Tl3Tb2YTe6 in C2/m
functional: r²SCAN+rVV10
remark: 4f levels left out
energy above the hull (EAH): 0.0 meV atom⁻¹
ρ: 7.24 g/cc
formation energy with SOC: -1.206 eV per atom

Na2MgO2 in P21/c
functional: r²SCAN
energy above the hull (EAH): 29 meV atom⁻¹
cohesive energy (E_coh): 3.88 eV per atom
ρ: 2.59 g/cc

Al2SrCl8 in #142
functional: r²SCAN+rVV10
energy above the hull (EAH): 11 meV atom⁻¹
cohesive energy (E_coh): 3.96 eV per atom
ρ: 2.18 g/cc

Sr2CdAs2 in Cmc21
functional: r²SCAN+rVV10
energy above the hull (EAH): 0.0 meV atom⁻¹
cohesive energy (E_coh): 3.42 eV per atom
ρ: 5.10 g/cc

K3Ca3IO8 in R-3m
functional: r²SCAN
energy above the hull (EAH): 41 meV atom⁻¹
cohesive energy (E_coh): 4.20 eV per atom
ρ: 3.24 g/cc
formation energy with SOC: -2.008 eV per atom

PuP2O7 in #205
functional: r²SCAN+U
energy above the hull (EAH): 23 meV atom⁻¹
ρ: 4.03 g/cc
expt.: density 4.37 g/cm³ (cubic)

CsCl-type AuCs
functional: r²SCAN
energy above the hull (EAH): 6 meV atom⁻¹
cohesive energy (E_coh): 2.41 eV per atom
ρ: 7.02 g/cc
formation energy with SOC: -0.299 eV per atom
expt.: density 7.065 g/cm³ (CsCl type)

Rb2LaNpO6 in Fm-3m
functional: r²SCAN
energy above the hull (EAH): 14 meV atom⁻¹
cohesive energy (E_coh): 5.51 eV per atom
ρ: 6.17 g/cc
formation energy with SOC: -2.867 eV per atom

RhPSe in #61
functional: r²SCAN
energy above the hull (EAH): 5 meV atom⁻¹
cohesive energy (E_coh): 4.54 eV per atom
ρ: 7.00 g/cc
expt.: RhPSe (pyrite-type derivative): density 7.26 g/cm³ (298 K, ordered, X-ray density)

Na2MnSn2S6 in C2/m
functional: r²SCAN
energy above the hull (EAH): 0.0 meV atom⁻¹
cohesive energy (E_coh): 3.60 eV per atom
ρ: 3.62 g/cc
formation energy with SOC: -0.904 eV per atom

CsTlS2O8 in #148
functional: r²SCAN
energy above the hull (EAH): 0.0 meV atom⁻¹
cohesive energy (E_coh): 4.14 eV per atom
ρ: 4.54 g/cc
formation energy with SOC: -1.512 eV per atom

KH4Cl5 in #88
functional: r²SCAN
energy above the hull (EAH): 6 meV atom⁻¹
cohesive energy (E_coh): 2.59 eV per atom
ρ: 1.49 g/cc

K2Co2PaO6 in P1
functional: r²SCAN+U
energy above the hull (EAH): 131 meV atom⁻¹
ρ: 4.74 g/cc
formation energy with SOC: -2.199 eV per atom

SnCaF6 in #149
functional: r²SCAN
energy above the hull (EAH): 7 meV atom⁻¹
cohesive energy (E_coh): 4.64 eV per atom
ρ: 3.72 g/cc
formation energy with SOC: -3.310 eV per atom

CaSrNBr in #160
functional: r²SCAN
energy above the hull (EAH): 16 meV atom⁻¹
cohesive energy (E_coh): 4.06 eV per atom
ρ: 4.11 g/cc

PbCaBr4 in #12
functional: r²SCAN+rVV10
energy above the hull (EAH): 21 meV atom⁻¹
cohesive energy (E_coh): 3.53 eV per atom
ρ: 4.65 g/cc
formation energy with SOC: -1.607 eV per atom

C9H7FeO4 in #2
functional: r²SCAN+rVV10
energy above the hull (EAH): 270 meV atom⁻¹
cohesive energy (E_coh): 5.21 eV per atom
ρ: 1.91 g/cc

CuBaSi4O10 in #130
functional: r²SCAN+U
energy above the hull (EAH): 3 meV atom⁻¹
ρ: 3.47 g/cc
expt.: density 3.57 g/cm³ (effenbergerite, measured specific gravity, natural mineral)

AlAg5F8 in #82
functional: r²SCAN
energy above the hull (EAH): 146 meV atom⁻¹
cohesive energy (E_coh): 3.59 eV per atom
ρ: 5.33 g/cc

SnNpInCl6 in #163
functional: r²SCAN+rVV10
energy above the hull (EAH): 115 meV atom⁻¹
cohesive energy (E_coh): 3.76 eV per atom
ρ: 3.86 g/cc
formation energy with SOC: -1.627 eV per atom

K4IrO6 in R-3c
functional: r²SCAN
energy above the hull (EAH): 20 meV atom⁻¹
cohesive energy (E_coh): 3.78 eV per atom
ρ: 3.96 g/cc
formation energy with SOC: -1.287 eV per atom

Na2BeO2 in P21/c
functional: r²SCAN
energy above the hull (EAH): 0.0 meV atom⁻¹
cohesive energy (E_coh): 4.40 eV per atom
ρ: 2.48 g/cc

InAgTl2Br6 in #14
functional: r²SCAN+rVV10
energy above the hull (EAH): 3 meV atom⁻¹
cohesive energy (E_coh): 2.82 eV per atom
ρ: 6.11 g/cc
formation energy with SOC: -0.843 eV per atom

Ti3Ac2Cs2O10 in #139
functional: r²SCAN
energy above the hull (EAH): 0.0 meV atom⁻¹
cohesive energy (E_coh): 6.28 eV per atom
ρ: 6.69 g/cc
formation energy with SOC: -3.289 eV per atom